Simulation summary

1. BaCu2P2 in I4/mmm: MS1 conventional cell volume (10 atoms) 192.4 Å³, volume per atom 19.24 Å³
2. Ba2SrMg2P4 in C2/m: GAM conventional cell volume (18 atoms) 481.1 Å³, volume per atom 26.73 Å³
3. Co2PtSiO4 in Fmm2: DFT (PBEsol) (remark: doubtful: it relaxed to a cell whose proportions differ from the given one's by over 8%) conventional cell volume (Z = 4) 370.5 Å³, volume per atom 11.58 Å³
4. SrCaRh4Sn4 in Cmmm: r2SCAN+rVV10 conventional cell volume (20 atoms) 437.6 Å³, volume per atom 21.88 Å³
5. Ti4Sb4Te3Se in C2: r2SCAN meta-GGA conventional cell volume 548.6 Å³, number of atoms in the cell 24
6. Ti3CoIr2Rh3Al3 in Imm2: r2SCAN meta-GGA conventional cell volume (24 atoms) 331.2 Å³
7. Sc6Sb2PS3 in C2/m: DFT (PBEsol) conventional cell volume 470.8 Å³, number of atoms in the cell 24
8. CoInAlSe4 in I-4: DFT (PBEsol) conventional cell volume (Z = 2) 343.9 Å³, volume per atom 24.56 Å³
9. VAl28 in I-43m: r2SCAN meta-GGA conventional cell volume 942.5 Å³, number of formula units Z 2
10. Al2Ga2P3As in Pm: GFN1-xTB (tight binding) conventional cell volume 176.3 Å³, number of formula units Z 1
11. TbNiH3 in Cmcm: DFT (PBE) conventional cell volume 189.6 Å³, number of atoms in the cell 20
12. WCr2PtP in P4/mmm: r2SCAN meta-GGA conventional cell volume 81.14 Å³, number of atoms in the cell 5
13. Rb2CoCrO4 in I-4: DFT (PBE) conventional cell volume (16 atoms) 265.8 Å³, volume per atom 16.61 Å³
14. kyawthuite (BiSbO4) in C2/c: r2SCAN meta-GGA conventional cell volume 316.1 Å³, number of atoms in the cell 24, volume per atom 13.17 Å³
15. TlBr2 in I41/a: r2SCAN+rVV10 conventional cell volume (24 atoms) 844.6 Å³
16. Hg2PF in R3m: PET-MAD-S 1.6 (machine-learned potential) conventional cell volume (hexagonal axes, Z = 3) 280.8 Å³, volume per atom 23.40 Å³
17. YSi2 in P6/mmm: r2SCAN meta-GGA conventional cell volume (3 atoms) 57.37 Å³
18. Zn5S3Se2 in R3m: PET-MAD-S 1.6 (machine-learned potential) conventional cell volume (hexagonal axes) 624.7 Å³, number of formula units Z 3
19. K6Os3Nb3O12(BO3)4 in C2/m: r2SCAN meta-GGA conventional cell volume 1022 Å³, number of formula units Z 2
20. Sb2S3 in P21/m: rev-vdW-DF2 conventional cell volume 249.2 Å³, number of formula units Z 2, volume per atom 24.92 Å³
21. CsSrCaLaMg8Al8N16 in I-4: r2SCAN meta-GGA conventional cell volume (72 atoms) 900.7 Å³
22. ilmenite-type ZnGeO3: DFT-LDA conventional cell volume (hexagonal axes) 287.9 Å³, number of atoms in the cell 30
23. orthorhombic CsPbCl3 in Pnma: r2SCAN+rVV10 conventional cell volume (Z = 4) 691.2 Å³, volume per atom 34.56 Å³
24. Tl2PdCl3Br in Amm2: DFT (PBEsol) conventional cell volume 424.1 Å³, number of formula units Z 2